DFT results

- SnNbHf2 in P4/mmm, no. 123: r²SCAN electric field gradient (EFG) Vzz at hafnium nuclei -21.2 ×10²¹ V/m², asymmetry parameter η of the Hf EFG tensor 0.12, modulus of the hafnium nuclear quadrupole coupling e²Qq/h 1729 MHz, highest-frequency Hf NQR line 370 MHz, electric field gradient (EFG) Vzz at niobium nuclei -4.92 ×10²¹ V/m², asymmetry parameter η of the Nb EFG tensor 0.00